{"compound": "ZnNiSb2S5", "space_group": "Cm", "method": "r2SCAN+rVV10", "net magnetization [μB per atom]": 0.00}
{"compound": "Sb2Te2Se (0001)/KCuO2 (010) interface", "method": "r2SCAN+rVV10", "work per unit area to separate the interface into two free surfaces [J m⁻²]": 0.168, "shortest interatomic distance across the interface [Å]": 3.47, "interface dipole Δ [eV]": 1.28}
{"compound": "BaVP2", "space_group": "P4/nmm", "method": "SOGGA", "calculated bandgap energy [eV]": 0.00}
{"compound": "Tm", "space_group": "Fm-3m", "method": "DFT (r2SCAN)", "crystal density [g/cm³]": 9.32, "DOS at EF [per eV per atom]": 1.49, "observed": "Tm (P63/mmc): density 9.32 g/cm³"}